Calculated properties

We ran r2SCAN meta-GGA on SrAl2S4 (space group Cccm) (at 600 K) and found that its phonon thermal conductivity is 2.2 W m-1 K-1, its isotopically pure lattice thermal conductivity is 2.2 W m-1 K-1, its κ_ph with boundary scattering for 100 nm grains is 1.8 W m-1 K-1, its thermal diffusivity α (lattice only) is 1.3 mm²/s, its constant-volume volumetric heat capacity ρc_v is 1.68 MJ/(m³ K) and its heat-capacity-weighted anharmonic phonon linewidth as a percentage of frequency is 3.4.
When CuAl5Se8 (space group P-42m) (at 300 K) is calculated with r2SCAN meta-GGA, the phonon thermal conductivity is 6.0 W m-1 K-1, the isotopically pure lattice thermal conductivity is 6.2 W m-1 K-1, the κ_ph with boundary scattering for 100 nm grains is 3.1 W m-1 K-1, the thermal diffusivity α (lattice only) is 3.8 mm²/s, the constant-volume volumetric heat capacity ρc_v is 1.57 MJ/(m³ K) and the heat-capacity-weighted anharmonic phonon linewidth as a percentage of frequency is 1.1.
We ran r2SCAN meta-GGA on NaPr2OsO6 (space group P21/c) (at 600 K) and found that its a-axis lattice thermal conductivity is 2.0 W m-1 K-1, its lattice thermal conductivity along the b axis is 2.1 W m-1 K-1 and its κ_L,c is 1.8 W m-1 K-1.
When Mg2Mn3O8 (space group C2/m) (at 600 K) is calculated with r2SCAN+U, the a-axis lattice thermal conductivity is 6.1 W m-1 K-1, the lattice thermal conductivity along the b axis is 9.2 W m-1 K-1 and the κ_L,c is 10 W m-1 K-1.
We ran r2SCAN meta-GGA on SrCa2O3 (space group P-3m1) (at 300 K) and found that its phonon thermal conductivity is 9.1 W m-1 K-1, its isotopically pure lattice thermal conductivity is 9.2 W m-1 K-1, its κ_ph with boundary scattering for 100 nm grains is 6.0 W m-1 K-1, its thermal diffusivity α (lattice only) is 3.8 mm²/s, its constant-volume volumetric heat capacity ρc_v is 2.40 MJ/(m³ K) and its heat-capacity-weighted anharmonic phonon linewidth as a percentage of frequency is 2.1.
We ran r2SCAN meta-GGA on Th2N2S (space group P-3m1) (at 300 K) and found that its a-axis lattice thermal conductivity is 20 W m-1 K-1, its lattice thermal conductivity along the b axis is 20 W m-1 K-1 and its κ_L,c is 10 W m-1 K-1.
When Mg2GaTaN4 (space group Pmn21) (at 600 K) is calculated with r2SCAN meta-GGA, the phonon thermal conductivity is 21 W m-1 K-1, the isotopically pure lattice thermal conductivity is 21 W m-1 K-1, the κ_ph with boundary scattering for 100 nm grains is 10 W m-1 K-1, the thermal diffusivity α (lattice only) is 7.0 mm²/s, the constant-volume volumetric heat capacity ρc_v is 2.97 MJ/(m³ K) and the heat-capacity-weighted anharmonic phonon linewidth as a percentage of frequency is 1.3.
When FePSe (space group P21/c) (at 600 K) is calculated with r2SCAN meta-GGA, the a-axis lattice thermal conductivity is 14 W m-1 K-1, the lattice thermal conductivity along the b axis is 15 W m-1 K-1 and the κ_L,c is 16 W m-1 K-1.
We ran r2SCAN+U on CuCoCrO4 (space group P4122) (at 600 K) and found that its a-axis lattice thermal conductivity is 3.6 W m-1 K-1, its lattice thermal conductivity along the b axis is 3.6 W m-1 K-1 and its κ_L,c is 3.4 W m-1 K-1.
When LiNb3O8 (space group Cm) (at 300 K) is calculated with r2SCAN meta-GGA, the a-axis lattice thermal conductivity is 2.5 W m-1 K-1, the lattice thermal conductivity along the b axis is 5.3 W m-1 K-1 and the κ_L,c is 2.6 W m-1 K-1.
When HgBeS2 (space group I-42d) (at 300 K) is calculated with r2SCAN meta-GGA, the phonon thermal conductivity is 2.1 W m-1 K-1, the isotopically pure lattice thermal conductivity is 2.1 W m-1 K-1, the κ_ph with boundary scattering for 100 nm grains is 1.5 W m-1 K-1, the thermal diffusivity α (lattice only) is 1.1 mm²/s, the constant-volume volumetric heat capacity ρc_v is 1.83 MJ/(m³ K) and the heat-capacity-weighted anharmonic phonon linewidth as a percentage of frequency is 3.0.
When ZnNiGaO4 (space group C2/c) (at 600 K) is calculated with r2SCAN+U, the a-axis lattice thermal conductivity is 11 W m-1 K-1, the lattice thermal conductivity along the b axis is 10 W m-1 K-1 and the κ_L,c is 11 W m-1 K-1.
When Ni2NbBO6 (space group Pnma) (at 300 K) is calculated with r2SCAN+U, the a-axis lattice thermal conductivity is 9.4 W m-1 K-1, the lattice thermal conductivity along the b axis is 8.9 W m-1 K-1 and the κ_L,c is 10 W m-1 K-1.
When SmZrF7 (space group P21/c) (at 300 K) is calculated with r2SCAN meta-GGA, the phonon thermal conductivity is 1.7 W m-1 K-1, the isotopically pure lattice thermal conductivity is 1.7 W m-1 K-1, the κ_ph with boundary scattering for 100 nm grains is 1.5 W m-1 K-1, the thermal diffusivity α (lattice only) is 0.78 mm²/s, the constant-volume volumetric heat capacity ρc_v is 2.24 MJ/(m³ K) and the heat-capacity-weighted anharmonic phonon linewidth as a percentage of frequency is 4.3.
We ran r2SCAN+U on LiInMo3O8 (space group P3m1) (at 600 K) and found that its phonon thermal conductivity is 7.3 W m-1 K-1, its isotopically pure lattice thermal conductivity is 7.4 W m-1 K-1, its κ_ph with boundary scattering for 100 nm grains is 5.2 W m-1 K-1, its thermal diffusivity α (lattice only) is 2.1 mm²/s, its constant-volume volumetric heat capacity ρc_v is 3.42 MJ/(m³ K) and its heat-capacity-weighted anharmonic phonon linewidth as a percentage of frequency is 1.9.
When Sr4CoNbO8 (space group Cmmm) (at 300 K) is calculated with r2SCAN+U, the phonon thermal conductivity is 6.7 W m-1 K-1, the isotopically pure lattice thermal conductivity is 6.7 W m-1 K-1, the κ_ph with boundary scattering for 100 nm grains is 4.3 W m-1 K-1, the thermal diffusivity α (lattice only) is 2.7 mm²/s, the constant-volume volumetric heat capacity ρc_v is 2.49 MJ/(m³ K) and the heat-capacity-weighted anharmonic phonon linewidth as a percentage of frequency is 1.9.
We ran r2SCAN+rVV10 on Mg4MnTe4Se (space group I-4) (at 300 K) and found that its a-axis lattice thermal conductivity is 8.3 W m-1 K-1, its lattice thermal conductivity along the b axis is 8.3 W m-1 K-1 and its κ_L,c is 7.7 W m-1 K-1.
We ran r2SCAN meta-GGA on Mg2CdZn2S5 (space group I-4m2) (at 300 K) and found that its a-axis lattice thermal conductivity is 11 W m-1 K-1, its lattice thermal conductivity along the b axis is 11 W m-1 K-1 and its κ_L,c is 6.6 W m-1 K-1.
We ran r2SCAN meta-GGA on CaB4O7 (space group Pmn21) (at 600 K) and found that its phonon thermal conductivity is 5.2 W m-1 K-1, its isotopically pure lattice thermal conductivity is 5.4 W m-1 K-1, its κ_ph with boundary scattering for 100 nm grains is 4.7 W m-1 K-1, its thermal diffusivity α (lattice only) is 1.3 mm²/s, its constant-volume volumetric heat capacity ρc_v is 4.08 MJ/(m³ K) and its heat-capacity-weighted anharmonic phonon linewidth as a percentage of frequency is 2.2.
When Ba2Ag(PO4)2 (space group C2/m) (at 600 K) is calculated with r2SCAN meta-GGA, the phonon thermal conductivity is 1.5 W m-1 K-1, the isotopically pure lattice thermal conductivity is 1.5 W m-1 K-1, the κ_ph with boundary scattering for 100 nm grains is 1.3 W m-1 K-1, the thermal diffusivity α (lattice only) is 0.70 mm²/s, the constant-volume volumetric heat capacity ρc_v is 2.21 MJ/(m³ K) and the heat-capacity-weighted anharmonic phonon linewidth as a percentage of frequency is 5.5.
When EuCrTeO6 (space group P-31c) (at 600 K) is calculated with r2SCAN meta-GGA, the phonon thermal conductivity is 4.2 W m-1 K-1, the isotopically pure lattice thermal conductivity is 4.2 W m-1 K-1, the κ_ph with boundary scattering for 100 nm grains is 3.4 W m-1 K-1, the thermal diffusivity α (lattice only) is 1.4 mm²/s, the constant-volume volumetric heat capacity ρc_v is 2.98 MJ/(m³ K) and the heat-capacity-weighted anharmonic phonon linewidth as a percentage of frequency is 2.2.
We ran r2SCAN+U+rVV10 on TiOCl (space group Pmmn) (at 300 K) and found that its a-axis lattice thermal conductivity is 13 W m-1 K-1, its lattice thermal conductivity along the b axis is 16 W m-1 K-1 and its κ_L,c is 1.4 W m-1 K-1.
We ran r2SCAN meta-GGA on pyrite-type ZnO2 (at 300 K) and found that its phonon thermal conductivity is 13 W m-1 K-1, its isotopically pure lattice thermal conductivity is 13 W m-1 K-1, its κ_ph with boundary scattering for 100 nm grains is 7.5 W m-1 K-1, its thermal diffusivity α (lattice only) is 3.9 mm²/s, its constant-volume volumetric heat capacity ρc_v is 3.32 MJ/(m³ K) and its heat-capacity-weighted anharmonic phonon linewidth as a percentage of frequency is 2.3.
When kagome-staircase Ni3V2O8 (at 600 K) is calculated with r2SCAN+U, the a-axis lattice thermal conductivity is 6.1 W m-1 K-1, the lattice thermal conductivity along the b axis is 5.0 W m-1 K-1 and the κ_L,c is 6.4 W m-1 K-1.
We ran r2SCAN meta-GGA on Nd3UO6Cl3 (space group P63/m) (at 300 K) and found that its a-axis lattice thermal conductivity is 1.1 W m-1 K-1, its lattice thermal conductivity along the b axis is 1.1 W m-1 K-1 and its κ_L,c is 2.5 W m-1 K-1.
We ran r2SCAN meta-GGA on Ba2LaAsO6 (space group Fm-3m) (at 300 K) and found that its phonon thermal conductivity is 4.3 W m-1 K-1, its isotopically pure lattice thermal conductivity is 4.3 W m-1 K-1, its κ_ph with boundary scattering for 100 nm grains is 3.5 W m-1 K-1, its thermal diffusivity α (lattice only) is 1.9 mm²/s, its constant-volume volumetric heat capacity ρc_v is 2.28 MJ/(m³ K) and its heat-capacity-weighted anharmonic phonon linewidth as a percentage of frequency is 1.9.
When SrPtTeO6 (space group P312) (at 600 K) is calculated with r2SCAN meta-GGA, the phonon thermal conductivity is 4.7 W m-1 K-1, the isotopically pure lattice thermal conductivity is 4.8 W m-1 K-1, the κ_ph with boundary scattering for 100 nm grains is 3.7 W m-1 K-1, the thermal diffusivity α (lattice only) is 1.8 mm²/s, the constant-volume volumetric heat capacity ρc_v is 2.67 MJ/(m³ K) and the heat-capacity-weighted anharmonic phonon linewidth as a percentage of frequency is 1.7.
We ran r2SCAN meta-GGA on Ca2TaN3 (space group Cmc21) (at 600 K) and found that its a-axis lattice thermal conductivity is 5.9 W m-1 K-1, its lattice thermal conductivity along the b axis is 6.3 W m-1 K-1 and its κ_L,c is 9.1 W m-1 K-1.
We ran r2SCAN+rVV10 on InGaAsP (space group R3m) (at 300 K) and found that its a-axis lattice thermal conductivity is 23 W m-1 K-1, its lattice thermal conductivity along the b axis is 23 W m-1 K-1 and its κ_L,c is 20 W m-1 K-1.
We ran r2SCAN meta-GGA on Rb2CaP2O6 (space group R-3m) (at 600 K) and found that its phonon thermal conductivity is 1.3 W m-1 K-1, its isotopically pure lattice thermal conductivity is 1.3 W m-1 K-1, its κ_ph with boundary scattering for 100 nm grains is 1.2 W m-1 K-1, its thermal diffusivity α (lattice only) is 0.53 mm²/s, its constant-volume volumetric heat capacity ρc_v is 2.38 MJ/(m³ K) and its heat-capacity-weighted anharmonic phonon linewidth as a percentage of frequency is 6.5.
When GeP (space group R3m) (at 300 K) is calculated with r2SCAN+rVV10, the phonon thermal conductivity is 48 W m-1 K-1, the isotopically pure lattice thermal conductivity is 61 W m-1 K-1, the κ_ph with boundary scattering for 100 nm grains is 17 W m-1 K-1, the thermal diffusivity α (lattice only) is 29 mm²/s, the constant-volume volumetric heat capacity ρc_v is 1.66 MJ/(m³ K) and the heat-capacity-weighted anharmonic phonon linewidth as a percentage of frequency is 0.30.
When Ca3PbH2 (space group Cmcm) (at 300 K) is calculated with r2SCAN meta-GGA, the phonon thermal conductivity is 2.2 W m-1 K-1, the isotopically pure lattice thermal conductivity is 2.2 W m-1 K-1, the κ_ph with boundary scattering for 100 nm grains is 1.5 W m-1 K-1, the thermal diffusivity α (lattice only) is 1.7 mm²/s, the constant-volume volumetric heat capacity ρc_v is 1.32 MJ/(m³ K) and the heat-capacity-weighted anharmonic phonon linewidth as a percentage of frequency is 2.5.